When B20 CoSi is calculated with GFN1-xTB (tight binding), the cell volume V is 91.97 Å³, the number of atoms in the cell is 8 and the volume per atom is 11.50 Å³.
We ran DFT (PBEsol) on AgNbO3 in Pm-3m and found that its volume of the conventional unit cell is 61.62 Å³, its number of atoms in the cell is 5 and its volume per atom is 12.32 Å³.
When CdSnSb2 (cadmium tin antimonide) in P-4m2 is calculated with r²SCAN+rVV10, the volume of the unit cell is 137.7 Å³ and the number of formula units Z is 1.
We ran DFT (PBEsol) on CuS (copper sulfide) in F-43m and found that its conventional cell volume is 134.6 Å³ and its number of atoms in the cell is 8.
When C4H20B4Cl2N2O6 in P-1 is calculated with r²SCAN+D4, the volume of the conventional unit cell is 356.1 Å³ and the number of atoms in the cell is 38.
When Mo2N (molybdenum nitride) in P63/mmc is calculated with DFT (LDA), the volume of the unit cell is 69.25 Å³ and the number of atoms in the cell is 6.
When InSb3S6 in Cmc21 is calculated with r²SCAN+rVV10, the unit-cell volume is 1044 Å³ and the number of atoms in the cell is 40.
When NaTl-type NaIn is calculated with r²SCAN+rVV10, the cell volume (Z = 8) is 385.0 Å³ and the volume per atom is 24.06 Å³.
We ran DFT (r2SCAN) on Pt5InAs (platinum indium arsenide) in P4/mmm and found that its unit cell volume is 114.9 Å³, its number of formula units Z is 1 and its volume per atom is 16.41 Å³.
When AuRh7 in Fm-3m is calculated with hybrid DFT (HSE06), the cell volume V is 447.4 Å³ and the number of formula units Z is 4.
When 2H-AuAlO2 in P63/mmc is calculated with DFT (r2SCAN), the unit-cell volume (8 atoms) is 88.88 Å³.
When MgSiN2 in P3m1 is calculated with DFT (PBE), the unit cell volume (4 atoms) is 44.97 Å³.
When LiGaS2 (lithium gallium sulfide) in P212121 is calculated with DFT (r2SCAN), the unit cell volume is 333.4 Å³ and the number of formula units Z is 4.
When Sc3LaO6 (scandium lanthanum oxide) in R3 is calculated with MACE-MPA-0 (machine-learned potential), the cell volume V (hexagonal axes) is 389.9 Å³, the number of atoms in the cell is 30 and the volume per atom is 13.00 Å³.
When K16Cd8OTe15 in P-1 is calculated with r²SCAN+rVV10, the volume of the conventional unit cell is 2906 Å³ and the number of formula units Z is 2.
We ran DFT (PBEsol) on MnNiTi2O6 in R3 and found that its unit cell volume (hexagonal axes) is 302.3 Å³ and its number of atoms in the cell is 30.
When zinc-blende BeS in F-43m is calculated with DFT (r2SCAN), the conventional cell volume (Z = 4) is 115.6 Å³ and the volume per atom is 14.45 Å³.
When TiVSn2S8 (titanium vanadium tin sulfide) in C2/m is calculated with MACE-MPA-0 (machine-learned potential), the volume of the conventional unit cell (24 atoms) is 524.6 Å³.
When half-Heusler LiZnAs in F-43m is calculated with PBEsol+D3, the unit cell volume is 199.4 Å³, the number of formula units Z is 4 and the volume per atom is 16.62 Å³.
When Co10NiAg in P3m1 is calculated with DFT (PBE), the cell volume V is 138.1 Å³ and the number of formula units Z is 1.
We ran DFT (r2SCAN) on Li3(B2H7)(BH4)2 in P1 and found that its unit cell volume (22 atoms) is 183.5 Å³.
We ran hybrid DFT (HSE06) on Ge3P4 in P-43m and found that its unit cell volume is 142.4 Å³ and its number of formula units Z is 1.
We ran r²SCAN+rVV10 on SrTe2 in I4/mcm and found that its conventional cell volume (12 atoms) is 413.5 Å³.
When BiCdSe2Br in Pnma is calculated with DFT (PBE), the cell volume V (Z = 4) is 574.0 Å³.
When rock-salt ScN in Fm-3m is calculated with r²SCAN+SOC, the unit cell volume is 91.01 Å³, the number of atoms in the cell is 8 and the volume per atom is 11.38 Å³.
When LuMgTiH7 (lutetium magnesium titanium hydride) in R-3m is calculated with r²SCAN+rVV10, the cell volume V (hexagonal axes) is 494.4 Å³ and the number of formula units Z is 6.
When Ba4Sc4AsP3 in I4mm is calculated with DFT (r2SCAN), the unit cell volume is 784.9 Å³ and the number of formula units Z is 2.
We ran DFT (PBE) on Ga4AlP5 in I-4m2 and found that its unit cell volume is 417.4 Å³ and its number of atoms in the cell is 20.
We ran r²SCAN+U+rVV10 on ZrTiI6 in C2/m and found that its cell volume V is 611.2 Å³ and its number of atoms in the cell is 16.
When LiTaN2 in I-42d is calculated with DFT (r2SCAN), the volume of the conventional unit cell is 210.0 Å³ and the number of formula units Z is 4.
We ran DFT (PBEsol) on Ga2Al2PSb3 in P-4m2 and found that its unit cell volume is 213.4 Å³ and its number of formula units Z is 1.
When GaSeF in P21/m is calculated with DFT (LDA), the unit-cell volume is 117.4 Å³ and the number of atoms in the cell is 6.